Computed values

We ran r2SCAN on CuAlSb4O12 (space group P2/m) and found that its net moment per formula unit is 0.21 μB.
When Tl₂Cs₃I₇ (space group I4/mmm) is calculated with r2SCAN, the net moment per formula unit is 0.00 μB.
When Ti₃HfO₈ (space group P-4m2) is calculated with r2SCAN+U, the net moment per formula unit is 0.00 μB.
When double perovskite WNiCa₂O₆ is calculated with r2SCAN+U, the net moment per formula unit is 0.00 μB.
When Al₃CoIr₂ (space group P4/mmm) is calculated with LDA, the net moment per formula unit is 0.00 μB.
When VIrO₄ (space group Pc) is calculated with r2SCAN, the net moment per formula unit is 0.00 μB.
When CdMgAs₄ (space group F222) is calculated with r2SCAN+rVV10, the net moment per formula unit is 0.00 μB.
We ran r2SCAN on silver pyrosilicate (Ag₆Si₂O₇) (space group P2/c) and found that its net moment per formula unit is 0.00 μB.
We ran r2SCAN+rVV10 on SmSbSe (space group P4/nmm) (remark: 4f moments left out) and found that its net moment per formula unit is 0.00 μB.
When GdNaSe₂ (space group R-3m) is calculated with PBE, the net moment per formula unit is 0.00 μB.
We ran r2SCAN+U on pyrophanite (manganese(II) titanate) (remark: in its own antiferromagnetic order) and found that its net moment per formula unit is 0.00 μB.
We ran r2SCAN on BaRaN₂H₂ (space group P2₁/m) and found that its net moment per formula unit is 0.00 μB.